First-principles data

Within r2SCAN, Sm3NiAlS7 (P63) (at 600 K) is found to have an ω at 50% κ_ph accumulation (100 nm grains) of 39 cm^-1 and an ω at 90% κ_ph accumulation (100 nm grains) of 99 cm^-1.
Cu₂HgS₂Se₂Si (C2, #5) (at 300 K) was studied in r2SCAN, where its grain-interior phonon thermal conductivity parallel to a at 100 nm grain size equals 0.73 W/(m K), its grain-interior phonon thermal conductivity parallel to b at 100 nm grain size equals 0.88 W/(m K) and its κ_L ∥ c (within one 100 nm grain) equals 0.94 W/(m K).
Within GLLB-SC, MgSe₂Te₄Zn₅ (P3m1, #156) (+2.4% biaxial strain in the (0001) plane, other dimensions held) is found to have a hole effective mass (harmonic mean over directions) of 0.304 m_0.
Within r2SCAN+rVV10, a VB(010)/TiSb₂(110) stack is found to have a W_sep of 3.22 J/m^2, a minimum distance across the interface d_min of 2.41 Å and a ΔΦ (VB relative to TiSb₂) of -0.97 eV.
Within r2SCAN+rVV10, KPbPtBr6 (P1) is found to have a formation energy relative to the convex hull of 69 meV per atom, an E_coh of 3.02 eV/atom, a density ρ of 5.69 g/cc and an E_form (SOC) of -0.874 eV/atom.
Within HSE06, Hf₃Mn₂In intermetallic (Cmmm, #65) (on the lattice of Hf3Ti2In) is found to have a computed bandgap energy of 0.00 eV.
Within HSE06, the iron silicide Fe₂Si₃ (P3̄m1, #164) is found to have a computed bandgap energy of 0.00 eV.
BaCoO₈Te₂ (C2/m, #12) was studied in PBEsol+U, where its max. atomic spin moment m_s equals 2.725 μ_B.
the hafnium niobium carbide HfNb₂C₃ (P3̄m1, #164) was studied in r2SCAN, where its average Bader volume of Hf equals 10.8 Å3, its average Bader volume of Nb equals 11.0 Å3 and its average Bader volume of C equals 12.3 Å3.
the gallium aluminum antimonide Ga₆AlSb₇ (I4̄m2, #119) was studied in HISS, where its computed min. direct gap equals 1.200 eV.
S₂TeZn₃ (P6₃mc, #186) was studied in GAM, where its CBM effective mass equals 0.17 m_0.
CeZn₅ intermetallic (P6/mmm, #191) was studied in r2SCAN, where its R(450 nm) equals 53 %, its R(550 nm) equals 58 %, its R(633 nm) equals 59 % and its R(650 nm) equals 60 %.